{"formula": "Cu₃Se₂", "sg": "R32", "xc": "PET-OMAD-S (machine-learned potential)", "cell volume (hexagonal axes) [Å³]": 242.1, "number of atoms in the cell": 15, "volume per atom [Å³]": 16.14}